DFT results

According to SevenNet-l3i5 (machine-learned potential), Ba3Mg2As4 in C2/m has a cell volume per atom of 30 A^3/atom.
At the r2SCAN meta-GGA level, ZrZn2 in P6/mmm shows an ε2 at 3 eV excluding the intraband (Drude) term of 9.7 and an ε2 at 5 eV excluding the intraband (Drude) term of 12.
According to HSE06 + SOC, the junction between GaAs and AlP grown on GaAs(001) has a conduction band offset Ec(AlP) − Ec(GaAs) of -0.337 eV, a valence band offset Ev(GaAs) − Ev(AlP) of 0.919 eV, a calculated energy gap of GaAs of 1.30 eV and a calculated energy gap of AlP of 1.89 eV.
According to r2SCAN meta-GGA, YRh4In3 in R-3m (remark: metallic, and in good metals electrons carry most of the heat) has a Pugh's ductility index (B/G) of 2.81, a longitudinal sound velocity of 4.72 km s⁻¹, a transverse speed of sound of 2.32 km s⁻¹, a vm of 2.60 km s⁻¹, a ΘD of 300 K and a theoretical minimum κL of 0.78 W/m-K.